Simulation summary

r2SCAN meta-GGA predicts that CoPt2Ni (P2/m) (+1.2% biaxial strain in the (001) plane) has a longest distance from Pt to its first shell of neighbours of 2.741 Å and a strain normal to the (001) plane of -0.775 %.

r2SCAN meta-GGA predicts that Sr2GaSi2 (C2/m) has a plasma frequency of 2.28 eV, a rms Fermi velocity of 3.79 ×10⁵ m/s, a resistivity times mean free path of 38.7 ×10⁻¹⁶ Ω m², a lowest plasma frequency of 1.55 eV, a highest plasma frequency of 2.88 eV and a resistivity times mean free path along best axis of 25.2 ×10⁻¹⁶ Ω m².

SOGGA11-X gives AgAuSiSSe2 (P21) (remark: doubtful: the result may owe much to the strain of another method's geometry) an onset of strong absorption (10 per μm) of 5.050 eV, a reflectance at 589 nm of 14.65 %, a refractive index at 589 nm of 2.240, a refractive index at 193 nm of 3.193 and an extinction coefficient at 193 nm of 0.969.

r2SCAN + spin-orbit coupling predicts that free holes in Cd3Te2S (P3m1) (remark: The undoped crystal's own electrons and holes change the coefficient by 10 μV/K or more up to 10¹⁸ per cm³ at 600 K and up to 10¹⁹ at 900 K, and the second set's often at heavier doping and lower temperature too. Those values, of which some even have their sign reversed, hang on the gap, and on giving electrons and holes the same relaxation time. r2SCAN usually makes a gap too narrow. HSE06 gives these bands a gap of 0.70 eV) has a highest power factor over relaxation time (with a coefficient of at least 100 microvolt per K, 600 K) of 7.2 ×10¹⁰ W/(m K² s) and a highest power factor over relaxation time (with a coefficient of at least 100 microvolt per K, 900 K) of 15 ×10¹⁰ W/(m K² s).

r2SCAN meta-GGA predicts that La3Rh9GeB2 (P-3m1) has an electrons per atom (filled shells, La 5d) of 2.0, a band centre from the Fermi level (filled shells, La 5d) of -2.51 eV, an electrons per atom (filled shells, La 4f) of 0.2, a band centre from the Fermi level (filled shells, La 4f) of -1.82 eV, an electrons per atom (filled shells, Rh 4d) of 8.3 and a band centre from the Fermi level (filled shells, Rh 4d) of -2.23 eV.

PET-MAD-S 1.6 (machine-learned potential) predicts that Y2PtPd (Fm-3m) has a longitudinal speed of sound in a polycrystal of 3.632 km/s, a transverse speed of sound in a polycrystal of 1.790 km/s and an elastic Debye temperature of 215.9 K.

r2SCAN meta-GGA predicts that Na3SrB5O10 (P-1) has an energy above hull of 0.0 meV/atom, a cohesive energy of 6.00 eV/atom and a density of 2.78 g/cm³.

r2SCAN meta-GGA gives NbVB4 (P6/mmm) a shear modulus of 234 GPa, a Young's modulus of 555 GPa, a Poisson ratio of 0.19, a density of 6.09 g/cm³, a hydrostatic bulk modulus of 292 GPa and a universal anisotropy index of 0.16.

RPBE gives the (0001) surface of kagome Fe3Sn2 (R-3m) an adsorption energy of COOH by RPBE of -0.33 eV, an adsorption energy of HCOO by RPBE of -0.97 eV and an adsorption energy of COOH less that of HCOO by RPBE of 0.635 eV.

r2SCAN+rVV10 predicts that non-crystalline Al2O3–BaO (42.9 mol% Al2O3, 57.1 mol% BaO) (remark: a learned potential made the glass; this method failed its lab check; its conductivities tend to be low) has a Allen-Feldman thermal conductivity at 300 K of 0.647 W/(m K) and a thermal diffusivity at 300 K of 0.342 mm²/s.

DFT (PBEsol) predicts that BeHg2Zn2Te5 (R3m) has a lowest optical phonon at the zone centre (negative if imaginary) of 18.72 cm⁻¹.

HSE06+D3 predicts that ordered ZnTe0.5S0.5 (P-4m2) has an energy of formation of -0.69 eV per atom.

r2SCAN meta-GGA gives Sc8ZnGa2 (C2/m) a mean Bader charge (Sc) of 1.08 e, a mean Bader charge (Zn) of -2.92 e and a mean Bader charge (Ga) of -2.73 e.

r2SCAN meta-GGA gives LaAg2Sn2 (P4/nmm) a colour CIELAB (L*) of 78, a colour CIELAB (a*) of 1, a colour CIELAB (b*) of 1 and a colour CIELAB (C*) of 1.

r2SCAN+rVV10 gives C26H24N2O4 (P-1) an elastic constant (C24) of 14.9 GPa, an elastic constant (C25) of 5.1 GPa, an elastic constant (C26) of 14.0 GPa, an elastic constant (C34) of 0.0 GPa, an elastic constant (C35) of 0.4 GPa and an elastic constant (C36) of 1.2 GPa.

MACE-MPA-0 (machine-learned potential) gives Zr2InAl (I-4m2) a lowest optical phonon at the zone centre (negative if imaginary) of 81.60 cm⁻¹.